AgIrCl6 (silver iridium chloride) (C2) (at a temperature of 300 K) was studied in r²SCAN+rVV10, where its frequency below which heat is carried in 100 nm grains (50%) equals 34 cm-1 and its frequency below which heat is carried in 100 nm grains (90%) equals 99 cm-1.